DFT results

According to hybrid DFT (HSE06), K3Na3CdBr8 (R-3m) has a theoretical band gap of 4.60 eV.
According to PBE0, MgTiTeO6 (P312) has a theoretical band gap of 4.98 eV.
At the WC level, trigonal Al2 C2 Nb1 Zr3 (P3m1, trigonal) (+2% (0001) biaxial strain) shows a theoretical band gap of 0.00 eV.
At the LAK level, tetragonal Co2 Ni1 Ti1 (P4/mmm, tetragonal) (remark: doubtful) shows a theoretical band gap of 0.00 eV.
At the TM level, orthorhombic Al1 La1 Zn1 (Imm2, orthorhombic) (-1% (001) biaxial strain) shows a theoretical band gap of 0.00 eV.
At the HSEsol+SOC level, cubic Ag1 Sc1 Zn2 (Fm-3m, cubic) shows a theoretical band gap of 0.00 eV.
According to hybrid DFT (HSE06), Li4RuSiO6 (C2) has a theoretical band gap of 1.93 eV.
According to DFT (r2SCAN), monoclinic Cu1 La2 S6 Sb1 (P2_1/c, monoclinic) has a theoretical band gap of 0.00 eV.
According to DFT (r2SCAN), Ba2Au7Ga (P-4m2) has a theoretical band gap of 0.00 eV.
At the SOGGA level, rhombohedral Al4 Co1 Ru2 (R-3m, rhombohedral) (-1% axial strain in the [11-20] direction) shows a theoretical band gap of 0.00 eV.
According to hybrid DFT (HSE06), SrCaMg4Al2Sn2 (Amm2) has a theoretical band gap of 0.00 eV.
At the r2SCAN+rVV10 level, tetragonal I5 In1 Tl4 (I4/m, tetragonal) shows a theoretical band gap of 1.86 eV.
According to r2SCAN+U, hexagonal Co3 O8 Zn2 (P6_3mc, hexagonal) has a theoretical band gap of 1.34 eV.
According to WC, In2Al3As3P2 (R3m) (-1% biaxial strain in the (0001) plane) has a theoretical band gap of 1.36 eV.
At the DFT (PBEsol) level, Ga7N2P5 (I-4m2) (+1.5% uniaxial strain along [001]) shows a theoretical band gap of 0.27 eV.
At the r2SCAN+rVV10 level, trigonal Ba1 Ce1 Cl8 Cu2 (P-3, trigonal) shows a theoretical band gap of 0.53 eV.
According to hybrid DFT (HSE06), the (10-10) surface of hexagonal Co1 Ti5 (P6_3/mmc, hexagonal) (film 9.4 angstroms in thickness) has a theoretical band gap of 0.00 eV.
At the hybrid DFT (HSE06) level, orthorhombic Ba1 N3 Ru1 (Cmcm, orthorhombic) shows a theoretical band gap of 0.00 eV.
According to hybrid DFT (HSE06), Ga2SnBi2 (I4/mmm) has a theoretical band gap of 0.00 eV.
According to hybrid DFT (HSE06), rhombohedral Ac1 F6 Ga1 (R-3m, rhombohedral) (pressure: 8 GPa) has a theoretical band gap of 9.01 eV.
According to hybrid DFT (HSE06), orthorhombic Co1 N4 Zr6 (Cmcm, orthorhombic) has a theoretical band gap of 0.00 eV.
According to hybrid DFT (HSE06), CsCdBrCl2 (P4/mmm) has a theoretical band gap of 2.60 eV.
At the hybrid DFT (HSE06) level, orthorhombic Al1 B1 Ca1 O4 (Ccc2, orthorhombic) shows a theoretical band gap of 6.59 eV.
According to hybrid DFT (HSE06), rhombohedral Ag2 Cu5 (R-3m, rhombohedral) has a theoretical band gap of 0.00 eV.
At the evGW@r2SCAN level, RbSiH3 (P21/m) shows a theoretical band gap of 4.72 eV.
According to OFR2, CaLa2RhO6 (R-3) (-0.75% biaxial strain in the (0001) plane) has a theoretical band gap of 0.00 eV.
At the TASK level, rhombohedral As1 Cd2 In1 Mg2 Se4 (R3m, rhombohedral) shows a theoretical band gap of 1.70 eV.
According to DFT (PBEsol), tetragonal Cr1 Hf1 Pt6 (P4/mmm, tetragonal) has a theoretical band gap of 0.00 eV.
According to hybrid DFT (HSE06), trigonal Cd1 Pb2 S2 Se1 (P-3m1, trigonal) (pressure: 1 GPa) has a theoretical band gap of 1.13 eV.
At the DFT (r2SCAN) level, monoclinic Ge1 Y2 Zn1 (P2_1/m, monoclinic) shows a theoretical band gap of 0.00 eV.
At the vdW-DF-C09 level, tetragonal ordered Sc0.8Ga0.2N (I-4m2, tetragonal) (in the unit cell of In4GaN5) shows a theoretical band gap of 2.16 eV.
At the hybrid DFT (HSE06) level, monoclinic CaB3O4(OH)3·H2O (P2_1, monoclinic) shows a theoretical band gap of 7.57 eV.